First-principles data

MgBe2H6 (P21/c, No. 14) was studied in r2SCAN meta-GGA (remark: the crystal is unstable), where its mean reaction energy for full H2 release equals 0.31 eV per molecule.